Cu2Ga2TeS3 (C2), Ga vacancy
functional: r2SCAN with HSE06 band edges
remark: further charges may be stable
number of unpaired electrons in the +1 charge state: 0.00
number of unpaired electrons in the -2 charge state: 1
number of unpaired electrons in the -3 charge state: 0.00

Ag2MgSiTe4 (I-42m), Eu on Ag's site
functional: r2SCAN+rVV10 with HSE06 band edges
remark: further charges may be stable
number of unpaired electrons in the +1 charge state: 7
number of unpaired electrons in the 0 charge state: 8